First-principles data

Compound & Symmetry & Functional & Remark & Magnetic moment per formula unit [μB] \\
\hline
V4Pb4O13 & P1 & DFT (r2SCAN) & - & 0.00 \\
Al3BC & P63/mmc & hybrid DFT (HSE06) & - & 0.00 \\
NiBe5B & P4/mmm & DFT (r2SCAN) & - & 0.00 \\
LaNi4Zn & Cmmm & DFT (r2SCAN) & - & 0.00 \\
Na2SnCr3O8 & P63mc & DFT (r2SCAN) & another spin order may be lower & 7.99 \\
B2 NiMn & Pm-3m & DFT-PBEsol & - & 4.33 \\
UNi4In & F-43m & DFT-PBEsol & - & 0.23 \\
Ti2NbHgC & P4/mmm & DFT-PBE & - & 0.00 \\
Ag2FeCuAs2O8 & P-4 & hybrid DFT (HSE06) & doubtful: it relaxed to a cell whose proportions differ from the given one's by over 8%; another spin order may be lower & 5.00 \\
CrS & C2/c & HSE06+D3 & D3 may have made this false; in its own antiferromagnetic order & 0.00 \\
boron(III) bromide (BBr3) & P63/m & r²SCAN+D4 & - & 0.00 \\
ThNCl & P4/nmm & r²SCAN+rVV10 & - & 0.00 \\
Fe4Ru3Pd & P-6m2 & DFT (r2SCAN) & - & 0.00 \\
YbSc3 & Pm-3m & DFT (r2SCAN) & - & 2.8 \\
La4Co2Fe2O11 & Pm & DFT (r2SCAN) & - & 0.00 \\
NbMn2S6 & C2/m & PBEsol+SOC & - & 5.21 \\
Na6CrS4 & P63mc & SOGGA & another spin order may be lower & 4.00 \\
zinc monoantimonide (ZnSb) & Pnnm & DFT (r2SCAN) & - & 0.00 \\
LiCaP & Pnma & LAK & - & 0.00 \\
HgSn2As2 & R-3m & r²SCAN+rVV10 & - & 0.00 \\
Ra2PbWO6 & C2/m & DFT (r2SCAN) & - & 0.00 \\
Ti2Nb4N3Cl5F & Pc & r²SCAN+D4 & - & 0.00 \\
TiV2MoO6 & R3 & DFT (r2SCAN) & doubtful; other calculations of this phase find no net moment & 2.0 \\
Cs2PdI2Cl4 & I4/mmm & r²SCAN+rVV10 & - & 0.00 \\